Calculated properties

Compound, Space group, Case, Method, Result
OsICl6, C2/m, 189Os Mössbauer spectrum, r²SCAN+rVV10, isomer shift δ at the Os site referred to the iridium-189 source 0.32 mm/s
orthorhombic Pt3Pd2Ti3, Immm, -, r2SCAN, stiffness coefficient c11 267 GPa; stiffness coefficient c12 202 GPa; stiffness coefficient c13 188 GPa; stiffness coefficient c22 277 GPa; stiffness coefficient c23 131 GPa; stiffness coefficient c33 254 GPa
tetragonal Al4Pt3NiLa2, P-4m2, -, r2SCAN, Ni quadrupolar coupling constant CQ (absolute value) 8.39 MHz; highest zero-field quadrupole resonance frequency of the Ni nuclei 4.20 MHz
trigonal GaTi10Sb6, P-31m, -, r2SCAN, Im ε_inter at ħω = 3 eV 11; Im ε_inter at ħω = 5 eV 12